Calculated properties

When K$_3$HPo in Pm$\bar{3}$m is calculated with r²SCAN+rVV10 shifted to the HSE06 gap, the direct absorption onset at α = 10 μm⁻¹ is 3.63 eV, the coefficient of direct absorption for 589 nm light is 0.00 per μm and the ideal solar conversion efficiency of a 0.5 micron thick PV cell without phonon-assisted absorption is 1.8 %.

We ran r²SCAN + SOC on NaCuTe in P4/nmm and found that its S$_{undoped}$(600 K) is -572 μV K⁻¹ and its S$_{undoped}$(900 K) is -407 μV K⁻¹.

When NaBeVS$_3$ in Cmcm is calculated with r²SCAN, the energy offset ΔE to the next same-spin valence band is 0.17 eV.

We ran r²SCAN shifted to the HSE06 gap on YAlCO in R$\bar{3}$m and found that its calculated optical absorption onset relative to E$_g$ is 0.71 eV, its direct absorption onset at α = 10 μm⁻¹ is 2.41 eV, its coefficient of direct absorption for 589 nm light is 4.6 per μm and its ideal solar conversion efficiency of a 0.5 micron thick PV cell without phonon-assisted absorption is 13.0 %.

We ran r²SCAN on MgZn$_2$Se$_2$Te in Cm and found that its wavenumber of the lowest-lying optical phonon at the Brillouin zone centre (negative if imaginary) is 61.70 cm-1, its orientation-averaged phonon thermal conductivity at 300 K is 10.11 W m-1 K-1 and its isotropic average of the lattice thermal conductivity tensor at 300 K in the absence of isotopic disorder is 10.53 W m-1 K-1.

We ran r²SCAN with HSE06's shift on a-Al$_{38.9}$Si$_{4.8}$O$_{32.6}$N$_{23.6}$ (remark: a learned potential made the glass) and found that its calculated Tauc optical gap is 4.478 eV and its refractive index at 633 nm is 1.850.

When Rh3ZnAl2 in P4/mmm is calculated with r²SCAN, the heat of formation is -0.98 eV/atom.

When Na2AgYCl6 in R3 is calculated with r²SCAN+rVV10, the conduction-band effective mass is 1.20 m_e.